Calculated properties

According to hybrid DFT (HSE06), rhombohedral BePb<sub>3</sub>STe<sub>3</sub> (#160) has a volume of the conventional unit cell (hexagonal axes, 24 atoms) of 821.3 Å³.

At the r2SCAN+D3(BJ)-ATM level, tetragonal perovskite HfO<sub>3</sub>Sr shows a volume of the conventional unit cell of 271.9 Å³, a number of formula units Z of 4 and a volume per atom of 13.60 Å³.